Calculations on CsScSTe (R3m) with WC yield a unit-cell volume (hexagonal axes, Z = 3) of 351.8 Å³.